## Ba-Sn-Bi compound BaSn₂Bi (space group P4/mmm)
r2SCAN+rVV10, for the best-conducting or the mean polarisation results
energy of the lowest plasmon for the best-conducting or the mean polarisation: 11.14 eV